Calculated properties

Calculations on the (100) surface of K2BeF4 in Pnma (ending in K (out of KF) over F (out of KF), K, 3 F, Be, Be, 3 F, K, KF, KF and K) with r2SCAN yield a surface energy γ of 0.37 J m⁻².
Calculations on magnesium antimonate in No. 162 with r2SCAN+rVV10 yield a net spin moment of 0.00 μB per atom.